FeLi2O3 in #36 | r²SCAN+U | shear modulus μ: 27 GPa | Young's modulus E: 73 GPa
Heusler GaTaRu2 | r2SCAN | bulk modulus B0: 263 GPa